Computed values

Task: estimate the r²SCAN result for Nb/V site exchange in Nb3VS6 in P6322 (charge: 0).
Answer: energy cost of swapping two nearby atoms 1.60 eV